Simulation summary

* 6H-perovskite Ba3MgSb2O9: r²SCAN unit-cell volume 429.9 Å³, number of formula units Z 2
* barium fluoride (BaF2) (P63/mmc, No. 194): r²SCAN+D3(BJ) unit-cell volume 99.14 Å³, number of atoms in the cell 6, volume per atom 16.52 Å³
* La2Pt2SiGe3 (Amm2, No. 38): PET-OMat-S (machine-learned potential) unit-cell volume 337.5 Å³, number of atoms in the cell 16, volume per atom 21.09 Å³
* AlInSb2 (P-4m2, No. 115): GGA-PBEsol unit-cell volume 127.3 Å³, number of formula units Z 1
* TiRuIrAl (P4mm, No. 99): GGA-PBEsol unit-cell volume 55.19 Å³, number of formula units Z 1
* cadmium sulfide (CdS) (P42/mnm, No. 136): Stillinger-Weber (force field) unit-cell volume 218.5 Å³, number of formula units Z 4, volume per atom 27.31 Å³
* LiAu2Bi (Cmcm, No. 63): r²SCAN unit-cell volume 319.4 Å³, number of formula units Z 4
* TlPbI3 (R-3): HISS unit-cell volume (hexagonal axes, 30 atoms) 1418 Å³